First-principles data

Crystal  Symmetry  Functional  Result
hexagonal Cs3Rb2AgP2  P63/mmc  r²SCAN  cell volume (Z = 2) 634.4 Å³
ilmenite CdSnO3  -  GGA-PBEsol  cell volume (hexagonal axes) 391.8 Å³; number of formula units Z 6